Within r2SCAN+U+rVV10 shifted to the HSE06 gap, MoOF [C2/m] is found to have a refractive index at 589 nm for light polarized almost perpendicular to the bc plane of 2.03, a principal refractive index at 589 nm (axis inclined 10° to c) of 2.23 and a RI at 589 nm (along b) of 2.28.

Within r2SCAN shifted to the HSE06 gap, Sr2HTeF [I-4m2] is found to have an index of refraction at 589 nm for light polarized perpendicular to the c-axis of 2.29 and a refractive index n in the crystallographic c direction at λ = 589 nm of 2.20.

La3BiS6 [Cmc21] was studied in r2SCAN+rVV10 shifted to the HSE06 gap, where its na(589 nm) equals 2.70, its RI at 589 nm (along b) equals 2.90 and its refractive index n in the crystallographic c direction at λ = 589 nm equals 2.98.

Within r2SCAN+rVV10 shifted to the HSE06 gap, C10H5Ag2N3O4 [Cc] is found to have a principal refractive index at 589 nm (axis inclined 32° to c) of 1.65, a refractive index at 589 nm for light polarized at 40° to a of 2.16 and a RI at 589 nm (along b) of 2.17.